First-principles data

Task: estimate the DFT (r2SCAN) result for CaY2Au4In (R-3m).
Answer: Fermi-level DOS including spin-orbit effects 0.40 per eV per atom